First-principles data

Task: estimate the r2SCAN meta-GGA result for B3As2P (Imm2).
Answer: density 4.55 g cm⁻³, decomposition energy (negative if stable) 28 meV per atom and cohesive energy of the solid 4.82 eV/atom

Q: What does r2SCAN meta-GGA give for Y3GaO (Cmcm)?
A: The density is 5.55 g cm⁻³, the decomposition energy (negative if stable) is 36 meV per atom, the cohesive energy of the solid is 5.19 eV/atom and the Fermi-level density of states is 0.51 per eV per atom.

Task: estimate the r2SCAN+U+rVV10 result for CuSiO3 (P-62m).
Answer: density 3.65 g cm⁻³ and decomposition energy (negative if stable) 65 meV per atom

Task: estimate the r2SCAN+rVV10 result for a-As26Sb31Te11Se32 (remark: a learned potential made the glass).
Answer: density 5.28 g cm⁻³

Task: estimate the r2SCAN+rVV10 result for chalcopyrite CdGeAs2 (I-42d).
Answer: density 5.58 g cm⁻³, decomposition energy (negative if stable) -15 meV per atom and cohesive energy of the solid 3.01 eV/atom
Experiment gives it a density of 5.6 g/cm³ (crystalline state).

Task: estimate the r2SCAN meta-GGA result for half-Heusler TaPtGa.
Answer: density 13.58 g cm⁻³, decomposition energy (negative if stable) -90 meV per atom and cohesive energy of the solid 6.18 eV/atom

Q: What does r2SCAN+rVV10 give for a-Ge7Sb22Te71 (remark: a learned potential made the glass)?
A: The density is 5.763 g cm⁻³, the E is 20.706 GPa, the average CN is 2.567, the mean bond length ⟨d⟩ is 2.846 angstrom and the formation energy is 0.041 eV/atom.

Q: What does r2SCAN meta-GGA give for ordered AlSb0.5P0.5 (I-42d)?
A: The density is 3.49 g cm⁻³, the decomposition energy (negative if stable) is 39 meV per atom and the cohesive energy of the solid is 3.75 eV/atom.

Task: estimate the r2SCAN meta-GGA result for Ta4GeC3 (R-3m).
Answer: density 13.73 g cm⁻³, decomposition energy (negative if stable) 27 meV per atom, cohesive energy of the solid 7.92 eV/atom and Fermi-level density of states 0.39 per eV per atom

Q: What does r2SCAN meta-GGA give for RhTi4N3 (P63/mmc)?
A: The density is 6.41 g cm⁻³, the decomposition energy (negative if stable) is 49 meV per atom, the cohesive energy of the solid is 6.44 eV/atom and the Fermi-level density of states is 0.63 per eV per atom.

Task: estimate the r2SCAN meta-GGA result for CoCuAl3 (P4/nmm).
Answer: density 4.84 g cm⁻³, decomposition energy (negative if stable) 33 meV per atom, cohesive energy of the solid 4.22 eV/atom and Fermi-level density of states 0.27 per eV per atom

Q: What does r2SCAN meta-GGA give for C14 TaCo2 (P63/mmc)?
A: The density is 12.9 g cm⁻³.
Experiment gives TaCo2 (α, MgZn2 type, P63/mmc) a density of 12.73 g/cm³ (X-ray density, X-ray diffraction).